DFT results

Q: What does r2SCAN give for Hf2CuGe in P21/m?
A: The mean Bader charge (Hf) is 1.47 e, the mean Bader charge (Cu) is -1.37 e and the mean Bader charge (Ge) is -1.56 e.

Task: estimate the r2SCAN result for TiIrCuGa in F-43m, no. 216.
Answer: mean Bader charge (Ti) 1.49 e, mean Bader charge (Ir) -1.69 e, mean Bader charge (Cu) -0.16 e and mean Bader charge (Ga) 0.37 e

Q: What does r2SCAN give for Ti3RhC2 in P63/mmc, no. 194?
A: The mean Bader charge (Ti) is 1.65 e, the mean Bader charge (Rh) is -1.14 e and the mean Bader charge (C) is -1.90 e.

Task: estimate the r2SCAN+rVV10 result for NbAsSe3 in Pnma.
Answer: mean Bader charge (Nb) 1.33 e, mean Bader charge (As) 0.55 e and mean Bader charge (Se) -0.62 e

Task: estimate the r2SCAN result for TiPd2In2 in Pmmn, no. 59.
Answer: mean Bader charge (Ti) 1.46 e, mean Bader charge (Pd) -1.08 e and mean Bader charge (In) 0.35 e

Task: estimate the r2SCAN result for SrGeN2 in C2/c, no. 15.
Answer: mean Bader charge (Sr) 1.52 e, mean Bader charge (Ge) 1.95 e and mean Bader charge (N) -1.74 e

Task: estimate the r2SCAN result for RhPt3B2 in C2/m, no. 12.
Answer: mean Bader charge (Rh) -0.08 e, mean Bader charge (Pt) -0.26 e and mean Bader charge (B) 0.43 e

Q: What does r2SCAN give for SrCaAg in C2/m, no. 12?
A: The mean Bader charge (Sr) is 1.03 e, the mean Bader charge (Ca) is 0.83 e and the mean Bader charge (Ag) is -1.86 e.

Task: estimate the r2SCAN result for La6N5 in C2/m, no. 12.
Answer: mean Bader charge (La) 1.56 e and mean Bader charge (N) -1.83 e

Q: What does r2SCAN give for yavapaiite-type BaTi(PO4)2?
A: The mean Bader charge (Ba) is 1.72 e, the mean Bader charge (Ti) is 2.46 e, the mean Bader charge (P) is 3.89 e and the mean Bader charge (O) is -1.50 e.

Task: estimate the r2SCAN+rVV10 result for Cs2SrThSe4 in P2/m, no. 10.
Answer: mean Bader charge (Cs) 0.78 e, mean Bader charge (Sr) 1.51 e, mean Bader charge (Th) 2.26 e and mean Bader charge (Se) -1.33 e

Task: estimate the r2SCAN result for YPd8Au2 in C2/m, no. 12.
Answer: mean Bader charge (Y) 1.73 e, mean Bader charge (Pd) -0.18 e and mean Bader charge (Au) -0.15 e